According to PBEsol, cobalt ferrite (CoFe₂O₄) [F4̄3m] (remark: another spin order may be lower) has a total magnetic moment per formula unit of 7.71 Bohr magnetons.